{"compound": "W2Se3S", "space_group": "P-6m2", "method": "r²SCAN+rVV10 and r²SCAN", "mean longitudinal polar phonon [meV]": 32}
{"compound": "Sr2ZnSbAs", "space_group": "Cmc2_1", "method": "r²SCAN+rVV10 and r²SCAN", "mean longitudinal polar phonon [meV]": 21}
{"compound": "MgCdSe2", "space_group": "P-4m2", "method": "r²SCAN+rVV10 and r²SCAN", "mean longitudinal polar phonon [meV]": 30}
{"compound": "cadmium(II) sulfide (CdS)", "space_group": "R3m", "method": "r²SCAN+rVV10 and r²SCAN", "mean longitudinal polar phonon [meV]": 37}
{"compound": "M'-YTaO4", "space_group": "P2/c", "method": "r2SCAN meta-GGA", "mean longitudinal polar phonon [meV]": 73}
{"compound": "La3Cu3Bi4", "space_group": "I-43d", "method": "r²SCAN+rVV10 and r²SCAN", "mean longitudinal polar phonon [meV]": 15}
{"compound": "SrCuScSeS2", "space_group": "Cmcm", "method": "r2SCAN meta-GGA", "mean longitudinal polar phonon [meV]": 31}
{"compound": "Ca4OCl6", "space_group": "P63mc", "method": "r2SCAN meta-GGA", "mean longitudinal polar phonon [meV]": 37}